Calculated properties

compound	space group	method	calculated E_gap [eV]
MoSCl	No. 216	HSE06 hybrid DFT	1.8